DFT results

Pt$_{2}$TiO$_{6}$ in P4$_{2}$/mnm, tetragonal was studied in r²SCAN+U, quasi-harmonic to first order, at constant pressure, with the electrons' part, if any, where its heat capacity at constant pressure at 300 K (r2SCAN+U) equals 161.1 J/(mol K).

FeSbO$_{4}$ (iron antimonate) in Cmmm, orthorhombic was studied in r²SCAN+U, quasi-harmonic to first order, at constant pressure, with the electrons' part, if any, where its heat capacity at constant pressure at 300 K (r2SCAN+U) equals 111.0 J/(mol K).

Within r²SCAN+U, quasi-harmonic to first order, at constant pressure, with the electrons' part, if any, Ca3Mo2O7 in Cc is found to have a heat capacity at constant pressure at 300 K (r2SCAN+U) of 241 J/(mol K).

YCu$_{3}$Cr$_{4}$O$_{12}$ in Im$\bar{3}$, cubic was studied in r²SCAN+U, quasi-harmonic to first order, at constant pressure, with the electrons' part, if any, where its heat capacity at constant pressure at 300 K (r2SCAN+U) equals 368 J/(mol K).

Within r²SCAN+U, quasi-harmonic to first order, at constant pressure, with the electrons' part, if any, spinel iron orthogermanate (Fe2GeO4) is found to have a heat capacity at constant pressure at 300 K (r2SCAN+U) of 135.8 J/(mol K).

orthorhombic CrVO4 in Cmcm was studied in r²SCAN+U, quasi-harmonic to first order, at constant pressure, with the electrons' part, if any, where its heat capacity at constant pressure at 300 K (r2SCAN+U) equals 105.6 J/(mol K).

Within r²SCAN+U, quasi-harmonic to first order, at constant pressure, with the electrons' part, if any, NiAsO$_{3}$ in P1, triclinic is found to have a heat capacity at constant pressure at 300 K (r2SCAN+U) of 93.5 J/(mol K).

MgMnO$_{3}$ ilmenite was studied in r²SCAN+U, quasi-harmonic to first order, at constant pressure, with the electrons' part, if any, where its heat capacity at constant pressure at 300 K (r2SCAN+U) equals 89.0 J/(mol K).